formula & symmetry & case & functional & remark & ΔEf [eV per atom] \\
\hline
Bi3SbS6 & R3 & - & r2SCAN+rVV10 & - & -0.3 \\
Cs2Cu6S2TeSe & Cm & - & PET-OMAD-S (machine-learned potential) & - & -0.4 \\
Mg1 Sn2 Sr1 & No. 62 & - & DFT-r2SCAN & - & -0.5 \\
In1 Ru4 Ti3 & No. 166 & - & DFT-r2SCAN & - & -0.7 \\
B1 Pd6 Sc2 & No. 225 & - & DFT-r2SCAN & - & -0.8 \\
NiTa2O6 & P42/mnm & - & DFT-PBE & - & -2.4 \\
Co5 Ni1 Pd2 & No. 160 & - & PET-OMat-S (machine-learned potential) & - & 0.1 \\
Co2 Pd1 Te4 & No. 227 & - & DFT-r2SCAN & - & -0.2 \\
Ga2 In1 P3 & No. 36 & - & DFT-r2SCAN & - & -0.5 \\
C1 Ga2 & No. 166 & - & DFT-r2SCAN & - & 0.5 \\
Au2P2Se3O & Cm & - & HSE06+D3(BJ) & - & -0.1 \\
Bi1 Cl6 Co1 Tl1 & No. 149 & - & PET-OMat-S (machine-learned potential) & - & -1.1 \\
Ti2TaP & Cmcm & - & DFT-r2SCAN & - & -0.8 \\
Pa1 S4 Tl4 & No. 12 & - & r2SCAN+rVV10 & - & -1.0 \\
Al3 Ru1 & No. 136 & - & DFT-r2SCAN & - & -0.5 \\
Au1 Ca2 P2 Pt1 & No. 187 & - & PBEsol+SOC & doubtful: it includes the strain energy of another functional's geometry & -1.0 \\
Au1 Cu2 Sb1 Se4 & No. 121 & - & DFT-r2SCAN & - & -0.1 \\
Au1 Zr2 & No. 12 & - & DFT-r2SCAN & - & -0.4 \\
K2ZnCr4O14·2H2O & No. 2 & - & r2SCAN+rVV10 & - & -1.7 \\
Ac2 K3 Pr1 Se6 & No. 12 & - & r2SCAN+rVV10 & - & -2.1 \\
Cl5 Cu1 Rb1 Tl2 & No. 97 & - & r2SCAN+U+rVV10 & - & -1.3 \\
Br1 F1 Pu1 & No. 129 & - & DFT-r2SCAN & - & -2.8 \\
CrNbGaC & No. 194 & substitutionally disordered alloy & DFT-r2SCAN & - & -0.3 \\
AgLaPt2Al2 & P-3m1 & - & DFT-PBEsol & - & -0.9 \\
Na4 Se4 Sn1 & No. 114 & - & r2SCAN+rVV10 & - & -1.1 \\
Cs2 F8 Rb1 U1 & No. 119 & - & r2SCAN+U & - & -3.5 \\
Ga1 In1 N6 Sc4 & No. 10 & - & DFT-HSE06 & - & -1.3 \\
C12H13BrO3 & P21 & - & r2SCAN+rVV10 & - & -0.2 \\
Cd1 Cu1 In1 Se3 & No. 122 & - & r2SCAN+rVV10 & - & -0.6 \\
Au1 In1 Pd2 & No. 123 & - & vdW-DF2 & - & -0.3 \\
Al3 Sn1 Zn2 & No. 123 & - & DFT-r2SCAN & - & 0.2 \\
C1 Ca1 F1 Sc1 & No. 129 & - & DFT-r2SCAN & - & -1.7 \\